DFT results

Q: What does DFT (PBE) give for MgAgN in F-43m?
A: The cell volume V is 168.6 Å³, the number of formula units Z is 4 and the volume per atom is 14.05 Å³.

Task: estimate the GAM result for LiNO2 in Imm2.
Answer: cell volume V 86.59 Å³, number of formula units Z 2 and volume per atom 10.82 Å³

Q: What does r2SCAN meta-GGA give for La11In6Ge4 in I4/mmm?
A: The unit cell volume is 2546 Å³ and the number of atoms in the cell is 84.

Q: What does r2SCAN meta-GGA give for NaReO3 in R-3c?
A: The unit cell volume (hexagonal axes, Z = 6) is 336.3 Å³.

Q: What does rev-vdW-DF2 give for Rb4Ba3Bi(CO3)4SeF3 in Pmm2?
A: The volume of the unit cell (Z = 1) is 542.1 Å³.

Q: What does HSE06 hybrid DFT give for WNi2 in P6/mmm?
A: The volume of the unit cell is 35.88 Å³ and the number of formula units Z is 1.

Q: What does r2SCAN+U give for CoMnF8 in P-1?
A: The volume of the conventional unit cell (10 atoms) is 119.5 Å³.

Task: estimate the r2SCAN meta-GGA result for Pu2MnSi2 in C2/m.
Answer: cell volume V (Z = 4) 406.6 Å³

Q: What does MACE-MPA-0 (machine-learned potential) give for TiTaO4 in I-4m2?
A: The cell volume is 150.5 Å³, the number of formula units Z is 2 and the volume per atom is 12.54 Å³.

Task: estimate the vdW-DF3-opt2 result for alpha-ThSi2-type LaSi2 in I4_1/amd.
Answer: cell volume V (12 atoms) 257.5 Å³

Q: What does GFN1-xTB (tight binding) give for PbSi3C4 in P-43m?
A: The unit cell volume is 99.38 Å³, the number of atoms in the cell is 8 and the volume per atom is 12.42 Å³.

Task: estimate the r2SCAN+rVV10 result for Li4Mg3In4Cl14 in Cmmm.
Answer: cell volume V 1158 Å³, number of atoms in the cell 50 and volume per atom 23.17 Å³

Task: estimate the PET-OMat-S (machine-learned potential) result for Pt3PdBi8 in R-3.
Answer: unit cell volume (hexagonal axes, 36 atoms) 957.6 Å³

Task: estimate the r2SCAN meta-GGA result for HfTiTa2Ge2 in I4mm.
Answer: cell volume V 212.0 Å³, number of formula units Z 2 and volume per atom 17.67 Å³

Task: estimate the DFT-LDA result for IrAuSn4 in P4/mmm.
Answer: conventional cell volume (6 atoms) 136.0 Å³

Q: What does DFT-LDA give for RhPtAgAl in F-43m?
A: The cell volume (Z = 4) is 232.5 Å³.